| Compound | Space group | Functional | Im ε_inter at ħω = 3 eV | Im ε_inter at ħω = 5 eV |
|---|---|---|---|---|
| rhombohedral Fe6CoNi | R-3m | DFT (r2SCAN) | 13 | 5.6 |